DFT results

According to r²SCAN, Sn3SeS2 (space group P21/c, #14) has a cell volume (Z = 4) of 636.7 Å³.
According to PET-OMat-S (machine-learned potential), WMo8 (space group I4/mmm, #139) has a cell volume of 285.0 Å³ and a number of formula units Z of 2.
At the GGA-PBEsol level, Y4Ni3PdSi2 (space group Cm) shows a cell volume of 357.7 Å³, a number of atoms in the cell of 20 and a volume per atom of 17.88 Å³.
According to HSE06, Ni2AuIn2 (space group P3m1, #156) has a cell volume (Z = 1) of 84.48 Å³.
According to GGA-PBEsol, AlB4N4P (space group R3m, #160) has a cell volume (hexagonal axes) of 235.9 Å³ and a number of formula units Z of 3.
According to GGA-PBEsol, Cu2HfS2Se (space group C2/m) has a cell volume of 460.2 Å³, a number of formula units Z of 4 and a volume per atom of 19.17 Å³.
At the Stillinger-Weber (force field) level, Zn4S2SeTe (space group Fmm2, #42) shows a cell volume of 730.5 Å³ and a number of formula units Z of 4.
At the HSE06 level, NaInSnF6 (space group P312, #149) shows a cell volume of 171.1 Å³ and a number of atoms in the cell of 9.
At the r2SCAN+rVV10 level, Sn3(P2O7)2 (space group P-1, #2) shows a cell volume (Z = 1) of 317.5 Å³.
At the HSE06 level, kesterite-type Cu2ZnSiS4 shows a cell volume (Z = 2) of 293.3 Å³.
According to SevenNet-0 (machine-learned potential), HgSnSe (space group R3m) has a cell volume (hexagonal axes) of 340.5 Å³ and a number of atoms in the cell of 9.
At the GGA-PBEsol level, LiBaSrCuO4 (space group Pmmm) shows a cell volume of 111.0 Å³ and a number of atoms in the cell of 8.
At the r²SCAN level, Y2Fe11Si6 (space group R-3m, #166) shows a cell volume (hexagonal axes) of 754.7 Å³ and a number of atoms in the cell of 57.
At the r2SCAN+U+rVV10 level, Cs2RbCrCl6 (space group Fm-3m) shows a cell volume (40 atoms) of 1248 Å³ and a volume per atom of 31.19 Å³.
At the GGA-PBEsol level, Ba2UMnO6 (space group Fm-3m) shows a cell volume of 584.1 Å³ and a number of atoms in the cell of 40.
At the PBE+D3 level, ZnSe (space group P63mc, #186) shows a cell volume (Z = 8) of 366.2 Å³ and a volume per atom of 22.89 Å³.